Within PBE0, tetragonal GeSi2 (space group I-4m2) (ε_[001] = +1.2%, uniaxial) is found to have a computed Eg (direct) of 1.943 eV.
Within HSE06+D3, trigonal In4Ga2Se5S (space group P3m1) (ε_[1-100] = -1.2%, uniaxial) is found to have a computed Eg (direct) of 1.436 eV.
Within HSE, cotunnite HfO2 (space group Pnma) (+2% uniaxial strain along [010], other dimensions held) is found to have a computed Eg (direct) of 5.120 eV and a median energy of optical excitations of 10.44 eV. When unstrained HfO2 (phase not stated) is measured, the smallest direct gap is 5.9 eV.
trigonal Ca3Cd2Cu2As4 (space group P-3m1) (-0.75% biaxial strain parallel to (11-20)) was studied in HSE, where its computed Eg (direct) equals 0.967 eV, its E(ε) − E(0) equals 0.930 meV atom⁻¹ and its ⟨σ∥⟩ (tension positive) equals -0.923 GPa.
Within evGW0@r2SCAN, weberite-type La3TaO7 (space group Cmcm) is found to have a computed Eg (direct) of 5.728 eV. In experiments on it, the band gap is 4.6 eV (orthorhombic weberite).
Within LDA, 1T-SnSSe (ε = +3% along [11-20], all other strain components zero) is found to have a computed Eg (direct) of 0.826 eV.
tetragonal CaV2O6 (space group P4/mmm) (fixed CaTa2O6 cell) was studied in HSE, where its computed Eg (direct) equals 1.187 eV.
monoclinic ZrTiSe2S2 (space group P2/m) (+1.5% biaxial strain parallel to (100)) was studied in r2SCAN+D3(BJ), where its computed Eg (direct) equals 0.442 eV.